Ba2 Ca1 Np1 O6 (P2₁/c, No. 14) by r²SCAN -> hull distance 0.0 meV/atom, atomization energy per atom 6.06 eV atom⁻¹, density 6.65 g/cm^3, formation energy with SOC -3.339 eV atom⁻¹; vs experimental value: Ba2 Ca1 Np1 O6 (phase not stated): formation enthalpy -3159.3 kJ/mol (298.15 K)
Na4 O5 Tc1 (P1̄, No. 2) by r²SCAN -> hull distance 0.0 meV/atom, atomization energy per atom 4.25 eV atom⁻¹, density 3.83 g/cm^3
Cs1 F4 Hg1 (C2/c, No. 15) by r²SCAN -> hull distance 0.0 meV/atom, atomization energy per atom 2.70 eV atom⁻¹, density 5.71 g/cm^3, formation energy with SOC -1.936 eV atom⁻¹
RbAg3HfS4 (P-43m) by r²SCAN+rVV10 -> hull distance 85 meV/atom, atomization energy per atom 4.13 eV atom⁻¹, density 4.77 g/cm^3, formation energy with SOC -0.871 eV atom⁻¹
Ba4PtO (C2/c) by r²SCAN+rVV10 -> hull distance 115 meV/atom, atomization energy per atom 4.16 eV atom⁻¹, density 5.15 g/cm^3, formation energy with SOC -1.161 eV atom⁻¹
C2 Dy1 K1 O6 (C2/c, No. 15) by r²SCAN (remark: 4f levels left out) -> hull distance 0.0 meV/atom, density 4.12 g/cm^3
Be2 Cl5 Cs1 (C2, No. 5) by r²SCAN+rVV10 -> hull distance 0.0 meV/atom, atomization energy per atom 3.82 eV atom⁻¹, density 2.80 g/cm^3
F6 Pd1 Sn1 (R3̄, No. 148) by r²SCAN -> hull distance 0.0 meV/atom, atomization energy per atom 3.81 eV atom⁻¹, density 4.99 g/cm^3, formation energy with SOC -2.224 eV atom⁻¹
Ge1 H1 K1 O3 (Cmc2₁, No. 36) by r²SCAN -> hull distance 0.0 meV/atom, atomization energy per atom 4.33 eV atom⁻¹, density 3.13 g/cm^3
Ce7 Ir3 (P6₃mc, No. 186) by r²SCAN -> hull distance 0.0 meV/atom, atomization energy per atom 5.49 eV atom⁻¹, density 9.68 g/cm^3
Be1 Cl4 Tl2 (P2₁/m, No. 11) by r²SCAN+rVV10 -> hull distance 0.0 meV/atom, atomization energy per atom 3.45 eV atom⁻¹, density 5.13 g/cm^3, formation energy with SOC -1.423 eV atom⁻¹
F4 Sr1 Zn1 (I4/mcm, No. 140) by r²SCAN -> hull distance 59 meV/atom, atomization energy per atom 4.49 eV atom⁻¹, density 4.46 g/cm^3
Mg1 O6 Rh2 Ru1 (R3, No. 146) by r²SCAN -> hull distance 40 meV/atom, atomization energy per atom 4.96 eV atom⁻¹, density 6.76 g/cm^3
At1 Bi1 Ra1 Sr1 (R3m, No. 160) by r²SCAN+rVV10 -> hull distance 18 meV/atom, density 6.53 g/cm^3, formation energy with SOC -1.310 eV atom⁻¹
Hf1 S3 Sr1 (R3c, No. 161) by r²SCAN -> hull distance 51 meV/atom, atomization energy per atom 5.45 eV atom⁻¹, density 5.04 g/cm^3, formation energy with SOC -2.045 eV atom⁻¹
C₈H₁₃N₂O₅P (Pc, No. 7) by r²SCAN+rVV10 -> hull distance 235 meV/atom, atomization energy per atom 4.62 eV atom⁻¹, density 1.62 g/cm^3
Fe1 Mg30 O32 Zn1 (P4/mmm, No. 123) by r²SCAN+U -> hull distance 5 meV/atom, density 3.79 g/cm^3
Te5 Tl5 U1 (P1̄, No. 2) by r²SCAN+rVV10 -> hull distance 101 meV/atom, atomization energy per atom 3.18 eV atom⁻¹, density 7.74 g/cm^3, formation energy with SOC -0.391 eV atom⁻¹
C₁₈H₁₂O₄S₄ (P1̄, No. 2) by r²SCAN+rVV10 -> hull distance 232 meV/atom, atomization energy per atom 5.15 eV atom⁻¹, density 1.73 g/cm^3
Ga2 Ge1 S6 Sn1 (Fdd2, No. 43) by r²SCAN+rVV10 -> hull distance 48 meV/atom, atomization energy per atom 3.80 eV atom⁻¹, density 3.68 g/cm^3, formation energy with SOC -0.590 eV atom⁻¹; vs experimental value: density 3.651 g/cm³ (orthorhombic, calculated from X-ray cell)
F6 O2 Sb1 V1 (P1̄, No. 2) by r²SCAN+rVV10 -> hull distance 0.0 meV/atom, atomization energy per atom 4.43 eV atom⁻¹, density 4.13 g/cm^3, formation energy with SOC -2.550 eV atom⁻¹
Sr3ZnSi2 (P21/c) by r²SCAN -> hull distance 80 meV/atom, atomization energy per atom 3.11 eV atom⁻¹, density 3.23 g/cm^3
K2 Na2 Np1 O4 (C2/m, No. 12) by r²SCAN+U -> hull distance 23 meV/atom, density 4.43 g/cm^3
Cu1 Fe1 O7 P2 (P1, No. 1) by r²SCAN+U -> hull distance 20 meV/atom, density 4.04 g/cm^3